DFT results

Within DFT-r2SCAN, GaInSr<sub>2</sub>O<sub>5</sub> (space group Cmc2<sub>1</sub>) (at 600 K) is found to have a median speed (heat carriers along the worst direction) of 1.8 km/s and a median lifetime (heat carriers along the worst direction) of 4.1 ps.
Within DFT-r2SCAN, LaCo4 (space group I4/mmm) is found to have an interband ε2 (3 eV) of 14 and an interband ε2 (5 eV) of 7.7.
Within HSE06 with spin–orbit coupling, electrons in AlSiSe<sub>3</sub> (space group P-31m) is found to have a highest power factor over relaxation time (with a coefficient of at least 100 microvolt per K, 300 K) of 1.8 ×10¹⁰ W/(m K² s) and a highest power factor over relaxation time (with a coefficient of at least 100 microvolt per K, 600 K) of 49 ×10¹⁰ W/(m K² s).
Nb<sub>2</sub>Ba<sub>3</sub>O<sub>6</sub>N (space group I4/mmm) was studied in DFT-r2SCAN, where its shear modulus equals 73 GPa and its Young's modulus equals 188 GPa.
SnSiGe<sub>2</sub> (space group R3m) (+3% biaxial strain in the (0001) plane) was studied in AM05, where its theoretical band gap equals 0.0 eV.
Within DFT-r2SCAN, the Cl<sub>Se</sub> defect (site 4 of 5) in ZnHg<sub>3</sub>CdSe<sub>5</sub> (space group Imm2) (1 in 15) is found to have a substitution energy of -0.1 eV.
Within DFT-r2SCAN, Rh<sub>6</sub>NiMn (space group P4/mmm) is found to have an electrons per atom (filled shells, Mn 3d) of 5.5, a band centre from the Fermi level (filled shells, Mn 3d) of -3.02 eV, an electrons per atom (filled shells, Ni 3d) of 8.7, a band centre from the Fermi level (filled shells, Ni 3d) of -2.29 eV, an electrons per atom (filled shells, Rh 4d) of 8.2 and a band centre from the Fermi level (filled shells, Rh 4d) of -2.95 eV.
YTiMnGe2 (space group I-4m2) was studied in DFT-r2SCAN, where its quadrupole coupling size (Ge) equals 37.6 MHz and its highest NQR line (Ge) equals 5.86 MHz.
Within DFT-r2SCAN, the O 1s core level of Cs<sub>2</sub>ZrI<sub>6</sub>O<sub>18</sub> (space group R-3) (reference: IrO2, in space group 136) is found to have a binding energy from the valence band top of 528.47 eV, a binding energy shift of -1.53 eV, an initial state part of the shift of -3.07 eV and a screening part of the shift of 1.54 eV.
Within r2SCAN with spin–orbit coupling, holes in ZnMgLa<sub>2</sub>S<sub>5</sub> (space group Cmc2<sub>1</sub>) is found to have a Seebeck coefficient at 600 K (doping 1e+18 per cm³) of 623 μV/K, a Seebeck coefficient at 600 K (doping 1e+19 per cm³) of 427 μV/K, a Seebeck coefficient at 600 K (doping 1e+20 per cm³) of 244 μV/K and a Seebeck coefficient at 600 K (doping 1e+21 per cm³) of 94 μV/K.
Within r2SCAN+rVV10, SnCrSe<sub>3</sub> (space group P2<sub>1</sub>/m) (remark: may be too low, without LO-TO splitting) is found to have a highest phonon frequency of 265 cm-1.
Within r2SCAN+rVV10, 1T-zirconium disulphide (space group P-3m1) is found to have an elastic constant (C11) of 143 GPa, an elastic constant (C12) of 28.5 GPa, an elastic constant (C13) of 8.5 GPa, an elastic constant (C33) of 36.7 GPa, an elastic constant (C44) of 9.9 GPa and an elastic constant (C14) of -2.9 GPa.
the Ir(111)/MgWO<sub>4</sub>(010) (wolframite type) interface was studied in r2SCAN+rVV10 (remark: this method failed a lab check: a work of adhesion's change between two substrates), where its work of separation equals 0.870 J/m², its work of adhesion (at most twice the metal's surface energy) equals 0.871 J/m² and its contact angle equals 134 degrees.
Mg<sub>4</sub>La<sub>3</sub>Si<sub>4</sub> (space group Immm) was studied in DFT-r2SCAN, where its states at the Fermi level equals 0.47 per eV per atom.
Within r2SCAN+U+rVV10, V<sub>2</sub>SnBr<sub>6</sub> (space group C2/m) is found to have an electron mass within layers of 1.6 m_e, an electron density of states mass of 4.2 m_e, an effective density of conduction states at 300 K of 2.1e+20 per cm³, a distance to the next conduction band of its spin of 0.38 eV, a hole mass of 3.4 m_e and a hole mass within layers of 3.3 m_e.
Within r2SCAN with HSE06 band edges, the V<sub>F</sub> defect in Mg<sub>3</sub>Ba<sub>2</sub>F<sub>10</sub> (space group C2/m) (site 4i at 0.26 0 0.72) is found to have an emission width at 300 K (hole capture at charge 0) of 0.77 eV.